## C$_{11}$H$_{13}$N$_{2}$O$_{2}$PS (P$\bar{1}$)
r2SCAN+rVV10 results
nearest neighbours (C–H): 1.08 Å
nearest neighbours (C–O): 1.23 Å
nearest neighbours (C–C): 1.38 Å
nearest neighbours (C–N): 1.38 Å
nearest neighbours (P–O): 1.59 Å
nearest neighbours (P–S): 1.92 Å

## CrMn$_{2}$Cu (Fm$\bar{3}$m)
r2SCAN results
volume: 13.4 Å³/atom

## K$_{4}$AcNp$_{3}$O$_{12}$ (Im$\bar{3}$m)
r2SCAN results
mean electron mass: 3.50 m_e

## W2MoSe6 (P-6m2)
HSE06 results
electronic permittivity: 11.2
refractive index: 3.34
birefringence: 1.426
reflectance below the gap: 0.291
electronic polarisability: 35.3 Å³ per formula unit

## AlPSiS (P3m1)
PBEsol+D3(BJ) results
calculated smallest direct gap: 1.994 eV

## C$_{18}$H$_{22}$Cl$_{4}$N$_{10}$O$_{3}$Re$_{2}$ (C2/m)
r2SCAN+rVV10 shifted to the HSE06 gap results
refractive index at long wavelengths: 1.78
electronic permittivity: 3.17
refractive index at 589 nm: 1.82
birefringence at long wavelengths: 0.103
birefringence at 589 nm: 0.109
onset of direct absorption at 1 per μm: 2.67 eV

## SrHgSn (P6$_{3}$mc), +2% uniaxial strain along [0001], other dimensions held
PBEsol results
density of states within about 0.2 eV of the Fermi level: 0.159 states/eV per atom
energy relative to the unstrained cell: 1.711 meV/atom
uniaxial stress, positive in tension: 0.921 GPa

## Cs2NaAu3(CN)6 (P63/mmc)
r2SCAN results
elastic constant (C11): 20.9 GPa
elastic constant (C12): 6.3 GPa
elastic constant (C13): 11.2 GPa
elastic constant (C33): 70.2 GPa
elastic constant (C44): 1.5 GPa

## CsK2CrCl8 (P2/m)
r2SCAN+U+rVV10 results
magnetisation: 0.079 T
spin polarisation at Fermi level: 93 %

## Zr$_{2}$TiNi$_{4}$P$_{4}$ (Pm)
r2SCAN results
reflectance (450 nm): 45 %
reflectance (550 nm): 51 %
reflectance (633 nm): 50 %
reflectance (650 nm): 51 %

## ZrO2 (P42/nmc), Al on Zr's site, in the growth that favours it most
r2SCAN with HSE06 band edges results
formation energy with Fermi level at valence band top (charge +2): -0.38 eV
formation energy with Fermi level at valence band top (charge +1): 0.75 eV
formation energy with Fermi level at valence band top (charge 0): 2.60 eV
formation energy with Fermi level at valence band top (charge -1): 3.61 eV

## Cu$_{8}$Zn$_{2}$Al (C2/m)
r2SCAN results
nearest neighbours (Cu–Zn): 2.52 Å
nearest neighbours (Cu–Cu): 2.54 Å
nearest neighbours (Cu–Al): 2.55 Å